Within DD-RSH-CAM, V on W's site in V2WO8 [Cm] is found to have a transition level above valence band (0/-1) of 1.88 eV and a transition level below conduction band (0/-1) of 1.87 eV. dinickel boride (Ni2B) [#140] was studied in r2SCAN, where its colour CIELAB (L*) equals 78, its colour CIELAB (a*) equals 1, its colour CIELAB (b*) equals -4 and its colour CIELAB (C*) equals 5. Within r2SCAN, Nb2Rh2In [P4/mbm] is found to have a mean Bader basin volume (Nb) of 14.1 Å³, a mean Bader basin volume (Rh) of 18.7 Å³ and a mean Bader basin volume (In) of 20.1 Å³. Within r2SCAN, IrGeP [#31] is found to have a mean phonon frequency (Ir) of 154 cm-1, a mean phonon frequency (Ge) of 202 cm-1 and a mean phonon frequency (P) of 360 cm-1. A-site-ordered perovskite calcium copper ruthenate was studied in r2SCAN, where its shear modulus equals 98.8 GPa, its Young's modulus equals 260 GPa, its Poisson ratio equals 0.32, its density equals 6.75 g/cm³, its hydrostatic bulk modulus equals 238 GPa and its universal anisotropy index equals 0.34. a fluorite CaF2(111)/hexagonal WSe2(0001) junction was studied in r2SCAN+rVV10, where its work of separation equals 0.25 J/m², its shortest distance across equals 3.07 Å and its interface dipole equals 0.18 eV. Within r2SCAN, Ti3WC4 [R-3m] is found to have a resistivity times mean free path along worst axis of 16.2 ×10⁻¹⁶ Ω m². BiPt2O4 [I41/a] was studied in r2SCAN, where its mean Bader basin volume (Bi) equals 16.2 Å³, its mean Bader basin volume (Pt) equals 15.3 Å³ and its mean Bader basin volume (O) equals 10.6 Å³. Within r2SCAN, potassium pentavanadate (K3V5O14) [#157] is found to have a depth of the self-trapped electron's level of 1.19 eV and an electron self-trapping energy of 0.52 eV. Within r2SCAN+rVV10, ordered SrSe0.5S0.5 [#123] is found to have a mean electron effective mass of 0.41 m_e. Within r2SCAN, ZnIrAsO6 [#163] is found to have a sizes of spin moments (with spin-orbit coupling, Ir) of 0.65 μB. Within r2SCAN, strontium calcium cobalt nitride (SrCa4Co2N4) [#130] is found to have a mean electron effective mass of 1.50 m_e. Within r2SCAN+rVV10, calcium tin telluride (Ca5SnTe6) [#12] is found to have a mean phonon frequency (Ca) of 157 cm-1, a mean phonon frequency (Sn) of 78 cm-1 and a mean phonon frequency (Te) of 91 cm-1. Within PET-OMat-S (machine-learned potential), intermetallic Fe3Pd2Ni [#74] (under biaxial strain of +1.6% in the (001) plane, other dimensions fixed) is found to have an energy relative to the unstrained cell of 7.098 meV/atom and a mean in-plane stress, positive in tension of 5.272 GPa. a tetragonal Ga2Te5(100)/hexagonal BaAgP(0001) junction was studied in r2SCAN+rVV10, where its work of separation equals 0.87 J/m², its shortest distance across equals 3.13 Å and its interface dipole equals 3.69 eV. Within r2SCAN, Ba3Pt2Sn4 [C2/m] is found to have a reflectance (450 nm) of 37 %, a reflectance (550 nm) of 41 %, a reflectance (633 nm) of 47 % and a reflectance (650 nm) of 48 %.